First-principles data

At the DFT-PBE level, B6N5Sb [Cm] shows a unit-cell volume (24 atoms) of 196.6 Å³.